Calculated properties

Crystal  Space group  Theory  Remark  Result
Fe$_{3}$Te  Pmmn  r²SCAN  the magnetic order is undecided  net magnetisation 8.19 μB per formula unit
InGe6Se8  R-3  r²SCAN+rVV10  -  magnetic moment 0.00 μB/formula unit